First-principles data

Formula; Symmetry; Method; Result
Y4CoSi2; P-6; r²SCAN; "unit cell volume (Z = 9) 1457 Å³; volume per atom 23.12 Å³"
Li2HgSiTe4; I-42m; HSE; unit-cell volume (16 atoms) 486.2 Å³